{"compound": "scheelite-type rubidium perrhenate", "method": "Boltzmann equation in r2SCAN", "r2SCAN Boltzmann-equation mean phonon linewidth relative to frequency at 300 K [%]": 11.32}
{"compound": "Rb2Pt(CN)4 (rubidium tetracyanoplatinate)", "space_group": "Imma", "method": "Boltzmann equation in r2SCAN", "r2SCAN Boltzmann-equation mean phonon linewidth relative to frequency at 300 K [%]": 35.70}